When MgAgPdAu (Pmmm, #47) is calculated with PET-OMAD-S (machine-learned potential), the unit cell volume (Z = 1) is 63.97 Å³.
We ran r2SCAN on ZnCd2O3 (Cc, #9) and found that its unit cell volume is 350.3 Å³ and its number of formula units Z is 4.
We ran PBEsol on ScRu2Ge2 (I4/mmm) and found that its unit cell volume is 165.8 Å³ and its number of atoms in the cell is 10.
We ran PET-OMat-S (machine-learned potential) on HfPd (P4/nmm, #129) and found that its unit cell volume is 73.79 Å³ and its number of formula units Z is 2.
When NaZnZr2F11 (C2/m, #12) is calculated with r2SCAN, the unit cell volume is 425.7 Å³ and the number of atoms in the cell is 30.
When Cu3ScO3 (P222_1, #17) is calculated with r2SCAN, the unit cell volume is 339.9 Å³ and the number of atoms in the cell is 28.
When MoNbAl6 (Cmmm, #65) is calculated with LAK, the unit cell volume is 248.6 Å³ and the number of formula units Z is 2.
We ran r2SCAN on In3GaSbAs3 (Amm2, #38) and found that its unit cell volume is 457.4 Å³, its number of formula units Z is 2 and its volume per atom is 28.59 Å³.
We ran r2SCAN on Zr2SeS (Pc, #7) and found that its unit cell volume is 152.3 Å³ and its number of formula units Z is 2.
When MnVSe3 (P2_1/m, #11) is calculated with r2SCAN+rVV10, the unit cell volume (10 atoms) is 203.0 Å³ and the volume per atom is 20.30 Å³.
When PbVO3Cl (Pnma) is calculated with AM05, the unit cell volume is 398.4 Å³ and the number of atoms in the cell is 24.
When Hg3GaSn2F9 (P-1, #2) is calculated with r2SCAN, the unit cell volume (Z = 1) is 295.4 Å³.
When KAuTe (Imma, #74) is calculated with r2SCAN, the unit cell volume (12 atoms) is 423.0 Å³.
We ran LDA on Cu2GeAs2 (I-42d, #122) and found that its unit cell volume (20 atoms) is 360.3 Å³.
We ran PBEsol on SrCa5Ga4P8 (C2) and found that its unit cell volume (36 atoms) is 799.1 Å³.
When Si5Se7 (C2/m) is calculated with r2SCAN (remark: doubtful: it relaxed to a cell whose proportions differ from the given one's by over 8%), the unit cell volume (24 atoms) is 558.8 Å³.
When scheelite-type YVO4 (I4_1/a, #88) is calculated with rSCAN, the unit cell volume (24 atoms) is 282.4 Å³.
We ran r2SCAN+rVV10 on LuTlSSe (P-6m2, #187) and found that its unit cell volume is 207.2 Å³ and its number of formula units Z is 2.
When PdTiO3 (R-3) is calculated with r2SCAN+U, the unit cell volume (hexagonal axes, 30 atoms) is 340.2 Å³.
When Hf3Sn3N8 (P-6, #174) is calculated with PBE, the unit cell volume (14 atoms) is 240.9 Å³.
We ran r2SCAN on Al4SbSe3 (I4/mmm, #139) and found that its unit cell volume is 334.8 Å³ and its number of atoms in the cell is 16.
We ran r2SCAN+rVV10 on RbCaCl3 (P4/mmm, #123) and found that its unit cell volume is 141.2 Å³ and its number of atoms in the cell is 5.
We ran r2SCAN on ZrIrGe (Pnma, #62) and found that its unit cell volume is 201.2 Å³ and its number of formula units Z is 4.
When La6InAgZn4 (I4/mmm, #139) is calculated with PBEsol, the unit cell volume is 625.8 Å³ and the number of atoms in the cell is 24.
When MnP-type PdGe (Pnma, #62) is calculated with MACE-MPA-0 (machine-learned potential), the unit cell volume (Z = 4) is 131.8 Å³ and the volume per atom is 16.48 Å³.
When Mn2Pt5Ga (Pbam, #55) is calculated with r2SCAN, the unit cell volume is 237.6 Å³, the number of formula units Z is 2 and the volume per atom is 14.85 Å³.
When YZn3Al2 (P6/mmm, #191) is calculated with r2SCAN+SOC, the unit cell volume (6 atoms) is 103.8 Å³.
When AsNS2Cl6 (Immm, #71) is calculated with r2SCAN+D3(BJ), the unit cell volume is 478.4 Å³, the number of atoms in the cell is 20 and the volume per atom is 23.92 Å³.
We ran r2SCAN+U on Sr2AgCuO4 (C2/m, #12) and found that its unit cell volume (Z = 4) is 483.2 Å³.
When Bi2Sb2STe2Se3 (Pm, #6) is calculated with PET-OMAD-S+D3(BJ) (machine-learned potential), the unit cell volume is 269.9 Å³ and the number of formula units Z is 1.
We ran PBEsol on Ni8Li3ZnGe4 (I4/mmm, #139) and found that its unit cell volume is 371.7 Å³, its number of formula units Z is 2 and its volume per atom is 11.61 Å³.
We ran r2SCAN+rVV10 on Tl5Te2I (I4/mcm) and found that its unit cell volume is 1098 Å³, its number of atoms in the cell is 32 and its volume per atom is 34.31 Å³.